Computed values

Bi2O3 (P63); r2SCAN; conventional cell volume (Z = 4): 440.0 Å³; volume per atom: 22.00 Å³
NbTaTe (P4/nmm, No. 129); PBE; conventional cell volume: 135.4 Å³; number of atoms in the cell: 6
Pt3PdSi4 (Pm); r2SCAN; conventional cell volume: 120.0 Å³; number of atoms in the cell: 8
AuRh₅Mg₆ (Cmmm, No. 65); r2SCAN; conventional cell volume (Z = 2): 361.4 Å³